With DFT (r2SCAN), we obtain for C₄H₄As₈ in P2₁/c a cell volume V (32 atoms) of 611.3 Å³ and a volume per atom of 19.10 Å³.

With r2SCAN+U, we obtain for AgCu₁₆La₁₅O₄₈ in Cm a cell volume V of 1864 Å³ and a number of formula units Z of 2.

Calculations on MnSnF6 in Fm-3m with r2SCAN+U yield a cell volume V (Z = 4) of 540.2 Å³.

Calculations on GaHf₄Sb₂Zr₂ in Amm2 with PET-MAD-S 1.6 (machine-learned potential) yield a cell volume V (18 atoms) of 386.5 Å³ and a volume per atom of 21.47 Å³.

Calculations on Ag₃FePd₁₂ in P4/mmm with DFT (r2SCAN) yield a cell volume V of 242.9 Å³ and a number of atoms in the cell of 16.

With HSE06+D3, we obtain for HgSe₂Te in P2₁ a cell volume V of 217.8 Å³ and a number of atoms in the cell of 8.

Calculations on In2GaAlO6 in Cm with SevenNet-0 (machine-learned potential) yield a cell volume V (20 atoms) of 246.5 Å³.

With r2SCAN+rVV10, we obtain for SrS2 in Immm a cell volume V (6 atoms) of 157.7 Å³.